Simulation summary

Calculations on amorphous hafnium tantalum yttrium oxide (Ta/(Hf+Ta+Y) = 0.34, Y/(Hf+Ta+Y) = 0.11) with r²SCAN with HSE06's shift (remark: a learned potential made the glass) yield a theoretical E<sub>Tauc</sub> of 4.934 eV and a n at 633 nm of 2.105.

With r²SCAN with HSE06's shift, we obtain for a-Hf<sub>0.78</sub>Nb<sub>0.15</sub>Al<sub>0.07</sub>O<sub>2.04</sub> (remark: a learned potential made the glass) a theoretical E<sub>Tauc</sub> of 4.379 eV and a n at 633 nm of 2.116.

With r²SCAN with HSE06's shift, we obtain for a-Hf<sub>0.59</sub>Si<sub>0.41</sub>O<sub>2</sub> (remark: a learned potential made the glass) a theoretical E<sub>Tauc</sub> of 5.903 eV and a n at 633 nm of 1.840.

Calculations on a-Ge<sub>0.28</sub>Se<sub>0.37</sub>S<sub>0.35</sub> with r²SCAN with HSE06's shift (remark: a learned potential made the glass; this method failed a lab check: Tauc gap, between like materials) yield a theoretical E<sub>Tauc</sub> of 1.787 eV.

With r²SCAN with HSE06's shift, we obtain for amorphous silicon boron aluminum oxynitride (B/(Si+B+Al) = 0.33, Al/(Si+B+Al) = 0.1, N/(N+O) = 0.16) (remark: a learned potential made the glass) a theoretical E<sub>Tauc</sub> of 5.89 eV and a n at 633 nm of 1.521.